DFT results

Compound & Space group & Method & Volume [Å³/atom] \\
\hline
ZrTe5 & Cmcm & vdW-DF3-opt2 & 33.2 \\